Simulation summary

crystal & symmetry & case & theory & magnetic moment [μB/atom] \\
\hline
Ca2YbTaO6 & Pc & - & r2SCAN & 0.1 \\
Y3CoNi & C2/m & - & r2SCAN & 0.0 \\
BiScIrO6 & P21/c & - & r2SCAN+rVV10 & 0.0 \\
ordered ZrFe4Si0.5Ge1.5 & Amm2 & spins alternating (100) planes & r2SCAN & 0.0 \\
CoFe3PdNi3 & Imm2 & - & OFR2 & 1.5 \\
UAg2Tl2Se4(010) slab & C2/m & 4.2 Å film & r2SCAN & 0.2 \\
LiAsO3 & C2/c & - & r2SCAN & 0.0 \\
In2Ti2O7 & C2/m & - & r2SCAN & 0.0 \\